Calculated properties

Within r2SCAN+rVV10, LiNH2 (P2/c) is found to have a calculated density of 1.19 g/cm3, a decomposition energy ΔEd (compound minus competing phases) of 19 meV per atom and a cohesive energy Ec of 3.34 eV atom⁻¹. When LiNH2 (I-4) is measured, the density is 1.18 g/cm³ (298 K). Within r2SCAN+U, NaMoO3 (P-1) is found to have a calculated density of 4.88 g/cm3, a decomposition energy ΔEd (compound minus competing phases) of 59 meV per atom and a total density of states (TDOS) at EF of 0.10 per eV per atom. double perovskite K2NaAlH6 was studied in r2SCAN+rVV10, where its calculated density equals 1.74 g/cm3, its decomposition energy ΔEd (compound minus competing phases) equals -38 meV per atom and its cohesive energy Ec equals 2.43 eV atom⁻¹. CoCr5O9 (P-1) was studied in r2SCAN+U, where its calculated density equals 5.38 g/cm3 and its decomposition energy ΔEd (compound minus competing phases) equals 34 meV per atom.